Compound  Symmetry  System  Theory  Remark  Result  lab value
GaGeMn2Ru4  R-3m, #166  -  r2SCAN  -  mean Mn Bader volume 9.7 Å³; mean Ru Bader volume 15.9 Å³; mean Ga Bader volume 11.1 Å³; mean Ge Bader volume 12.3 Å³  -
Bi2Pd4Pt  C2/m, #12  -  r2SCAN  -  Drude plasma energy ħΩ_p 4.23 eV; rms Fermi velocity ⟨v_F²⟩^(1/2) 5.77 ×10⁵ m/s; ρ0λ product 17.3 ×10⁻¹⁶ Ω m²; minimum plasma energy ħω_p 3.61 eV; plasma frequency along the direction where it is highest 5.23 eV; resistivity × MFP along the best axis 12.3 ×10⁻¹⁶ Ω m²  -
SbSi  R3m, #160  -  r²SCAN+rVV10  -  Voigt–Reuss–Hill shear modulus 21.73 GPa; VRH Young's modulus 52.67 GPa; elastic modulus C11 112.3 GPa; elastic modulus C12 27.47 GPa; elastic modulus C13 10.89 GPa  -
MgPtIn  F-43m  -  r2SCAN  -  shear modulus of elasticity 24 GPa; modulus of elasticity in tension 67 GPa  -
Hf2PdPt3  Pmc2_1, #26  -  r2SCAN  -  imaginary part of the interband dielectric function at 3 eV 16; imaginary part of the interband dielectric function at 5 eV 13  -
Ni3O16Te3Ti2  Cm, #8  -  r²SCAN+U  -  Pugh's ratio B/G 1.80; longitudinal sound velocity 5.66 km/s; transverse sound velocity 3.20 km/s; average speed of sound 3.56 km/s; Debye temperature 462 K; minimum phonon thermal conductivity 1.3 W m-1 K-1  -
La3N4Th  Cmmm, #65  -  r2SCAN  -  first-neighbor distance r(Th–N) 2.53 Å; first-neighbor distance r(La–N) 2.63 Å  -
MgO6W2  Pmn2_1, #31  (210) slab, terminated by O over O and W2O, from the bulk band edges  r²SCAN+U  -  surface electron affinity χ 4.8 eV  -
MnP2SZr  Pmmn, #59  -  r²SCAN+rVV10  -  maximum on-site magnetic moment 3.82 μB; μ_0M_s 0.00 T; absolute spin polarisation at the Fermi level 0.00 %; energy of the lowest non-ferromagnetic order relative to the ferromagnetic state -163 meV per magnetic atom  -
BaCaCuGe3  Fmmm, #69  -  r2SCAN  -  R at λ = 450 nm 45 %; R at λ = 550 nm 44 %; R at λ = 633 nm 43 %; R at λ = 650 nm 43 %  -
In(101) bonded to W2C(111)  -  -  r²SCAN+rVV10  -  ideal work of separation 2.36 J/m^2; Wad (capped at 2γ_metal) 1.03 J/m^2; wetting angle 0 degrees; interfacial separation 1.64 Å  -
K4GeO4  P-1  -  r2SCAN  without LO-TO splitting  maximum zone-center phonon frequency (no LO-TO splitting) 712 cm-1  -
TiNi2ZnAl4  I4/mmm  -  r2SCAN  -  imaginary part of the interband dielectric function at 3 eV 19; imaginary part of the interband dielectric function at 5 eV 11  -
Y2Pd9Te  P4/mmm  -  r2SCAN  -  shortest Pd–Pd distance 2.86 Å; first-neighbor distance r(Pd–Te) 2.86 Å; first-neighbor distance r(Y–Pd) 2.88 Å  -
Ti4Fe5Ga  P4/mmm  (110) surface, 6.2 Å film  r²SCAN+rVV10  doubtful  N(E) within ~0.2 eV of EF 0.793 states/eV per atom; spin polarization near EF -31.70 %; largest atomic spin magnetic moment 2.473 μB  -
Ce5Gd2O13  R3m, #160  -  r2SCAN  -  first-neighbor distance r(Gd–O) 2.14 Å; first-neighbor distance r(Ce–O) 2.29 Å  -
Ga2IrLi2RhTi2  P-4m2, #115  -  r2SCAN  -  absorption cross section per unit volume of a small sphere in water from 400 to 700 nm 12 μm²/μm³; absorption cross section per unit volume of a small sphere in water from 700 to 1350 nm 3.1 μm²/μm³  -
Ni7Pt5  Pmmm, #47  -  r2SCAN  -  Ni 3d projected DOS at the Fermi level (states/eV per Ni atom) 1.30; Pt 5d projected DOS at the Fermi level (states/eV per Pt atom) 0.56  -
4H-SZn  -  ε_[11-20] = +1%, uniaxial  r2SCAN  -  lowest zone-centre optic mode frequency (negative when imaginary) 56.73 cm-1; average ε∞ 5.410; zero-frequency electronic refractive index (directional average) 2.326  unstrained SZn (phase not stated): electronic permittivity = 5.13 (single crystal, square of refractive index extrapolated to long wavelength, prism refraction), refractive index = 2.356 (Ag-activated)
AgHf2Mg  P4mm, #99  -  r2SCAN  -  density of states at the Fermi level with spin-orbit coupling 0.32 per eV per atom  -
AgCdCuS4Si  I-4, #82  -  r2SCAN  -  fixed-lattice dE_CBM/dT at 300 K -0.12 meV/K; conduction band edge shift due to zero-point motion in a fixed cell -37 meV; phonon-induced CBM shift at T = 300 K in a fixed cell -59 meV  -
N4Nb2Zr  P6_3/mmc, #194  -  r2SCAN  -  net magnetic moment μ 0.0 μB/atom  -
GdPS4  I41/acd  at 600 K  r2SCAN  -  phonon thermal conductivity along the a axis 0.95 W m-1 K-1; lattice thermal conductivity along the b axis 0.95 W m-1 K-1; κL along c 1.1 W m-1 K-1  -
Au2Ge2MgSr  P-3m1, #164  -  r2SCAN  -  unscreened Drude plasma energy 4.55 eV; lowest principal unscreened plasma frequency 4.09 eV; lowest plasmon energy 13.21 eV; plasmonic FOM (−Re ε/Im ε) at 633 nm 0.18; solar energy absorption of an opaque layer 47 %; daylight transmittance of a 10 nm film 39 %  -
Fe3Pd3Pt2  C222, #21  -  r2SCAN  -  mean atomic volume 14 A^3/atom  -
WMoTe3Se  P3m1  at 300 K  r²SCAN+rVV10  -  upper cut-off frequency enclosing 50% of the integrated spectral thermal conductivity κ(ω) for 100 nm grains 67 cm-1; upper cut-off frequency enclosing 90% of the integrated spectral thermal conductivity κ(ω) for 100 nm grains 105 cm-1  -
CaZn2(AsO4)2·4H2O  Pc, #7  -  r2SCAN  -  4p orbital population per As atom (occupied states) 1.2; arsenic 4p band centre (filled states only, valence band top at zero) -4.31 eV; 2p orbital population per O atom (occupied states) 5.1; oxygen 2p band centre (filled states only, valence band top at zero) -2.49 eV  -
GaNOZn  Pmc2_1, #26  -  B3PW91  -  calculated band-gap energy 2.9 eV  -
Al7N8Sc  Cm, #8  -  r2SCAN  -  E_f -1.6 eV per atom  -
Co2FeNPt  P4/mmm, #123  -  r2SCAN  -  K0 231 GPa  -
IrNiRuTi  Pmmm, #47  -  r2SCAN  -  maximum ρλ over the transport axes 9.62 ×10⁻¹⁶ Ω m²  -
BrClSi  Cc, #9  -  r²SCAN+rVV10  -  mean atomic volume 32 A^3/atom  -